{"formula": "YRhTiO5", "sg": "Pbam, #55", "xc": "PET-MAD, harmonic, at constant volume, on a structure that the potential relaxed and DFT didn't", "constant-volume heat capacity CV at 298 K (MLIP, harmonic approximation) [J/(mol K)]": 150.4}
{"formula": "Sc2Co2Si", "sg": "Immm, #71", "xc": "PBEsol+DMFT", "Sommerfeld coefficient γ [mJ/(mol K²)]": 13.155}
{"formula": "Sr3Pt4Sb4", "sg": "Immm, #71", "xc": "r2SCAN+rVV10", "convex hull distance ΔE_hull [meV/atom]": 67, "atomization energy per atom [eV per atom]": 4.67, "total DOS at the Fermi energy [per eV per atom]": 0.28, "unenhanced Sommerfeld coefficient γ [mJ/(mol K²)]": 7.4, "theoretical density [g/cm3]": 9.08, "spin-orbit-corrected formation energy per atom [eV per atom]": -0.865}
{"formula": "Cs3PtP2", "sg": "C2/c, #15", "xc": "r2SCAN+rVV10", "convex hull distance ΔE_hull [meV/atom]": 40, "atomization energy per atom [eV per atom]": 3.15, "total DOS at the Fermi energy [per eV per atom]": 0.13, "unenhanced Sommerfeld coefficient γ [mJ/(mol K²)]": 1.80, "theoretical density [g/cm3]": 5.36, "spin-orbit-corrected formation energy per atom [eV per atom]": -0.549}
{"formula": "Hf2ZrC2", "sg": "R-3m, #166", "xc": "r2SCAN meta-GGA", "Cv(50 K) [J/(mol K)]": 20.5, "Cv(100 K) [J/(mol K)]": 50.0, "Cv(200 K) [J/(mol K)]": 81.5, "Cv(298 K) [J/(mol K)]": 99.0, "Cv(600 K) [J/(mol K)]": 117.0, "Cv(1000 K) [J/(mol K)]": 122.0}
{"formula": "Ti5NbSn3", "sg": "P63/mcm", "xc": "r2SCAN meta-GGA", "convex hull distance ΔE_hull [meV/atom]": 26, "atomization energy per atom [eV per atom]": 4.76, "total DOS at the Fermi energy [per eV per atom]": 0.64, "unenhanced Sommerfeld coefficient γ [mJ/(mol K²)]": 13.59, "theoretical density [g/cm3]": 6.93, "spin-orbit-corrected formation energy per atom [eV per atom]": -0.355}
{"formula": "ordered SrMg0.5Zn1.5", "sg": "Imm2, #44", "xc": "r2SCAN meta-GGA", "convex hull distance ΔE_hull [meV/atom]": 48, "atomization energy per atom [eV per atom]": 1.78, "total DOS at the Fermi energy [per eV per atom]": 0.72, "unenhanced Sommerfeld coefficient γ [mJ/(mol K²)]": 5.07, "theoretical density [g/cm3]": 4.00}
{"formula": "SrYAgTe2S", "sg": "Cmcm", "xc": "r2SCAN+rVV10", "phonon contribution to the entropy (T = 50 K) [J/(mol K)]": 39.0, "phonon contribution to the entropy (T = 100 K) [J/(mol K)]": 103.8, "phonon contribution to the entropy (T = 200 K) [J/(mol K)]": 193.2, "phonon contribution to the entropy (T = 298 K) [J/(mol K)]": 250.2, "phonon contribution to the entropy (T = 600 K) [J/(mol K)]": 352.8, "phonon contribution to the entropy (T = 1000 K) [J/(mol K)]": 429.0}
{"formula": "C14 MoBe2", "sg": "P6_3/mmc, #194", "xc": "r2SCAN meta-GGA", "phonon contribution to the entropy (T = 50 K) [J/(mol K)]": 0.9, "phonon contribution to the entropy (T = 100 K) [J/(mol K)]": 6.3, "phonon contribution to the entropy (T = 200 K) [J/(mol K)]": 24.3, "phonon contribution to the entropy (T = 298 K) [J/(mol K)]": 42.6, "phonon contribution to the entropy (T = 600 K) [J/(mol K)]": 85.8, "phonon contribution to the entropy (T = 1000 K) [J/(mol K)]": 122.1}
{"formula": "CaTiN2", "sg": "Pmmn, #59", "xc": "r2SCAN meta-GGA", "Cv(50 K) [J/(mol K)]": 9.2, "Cv(100 K) [J/(mol K)]": 30.4, "Cv(200 K) [J/(mol K)]": 60.0, "Cv(298 K) [J/(mol K)]": 75.2, "Cv(600 K) [J/(mol K)]": 92.0, "Cv(1000 K) [J/(mol K)]": 96.8}
{"formula": "Ti2Si", "sg": "I4/mcm, #140", "xc": "r2SCAN meta-GGA", "convex hull distance ΔE_hull [meV/atom]": 0.0, "atomization energy per atom [eV per atom]": 5.39, "total DOS at the Fermi energy [per eV per atom]": 0.43, "unenhanced Sommerfeld coefficient γ [mJ/(mol K²)]": 3.03, "theoretical density [g/cm3]": 4.44}
{"formula": "Sc3Pd2Pt", "sg": "P4/mmm, #123", "xc": "PBEsol+DMFT", "Sommerfeld coefficient γ [mJ/(mol K²)]": 8.460}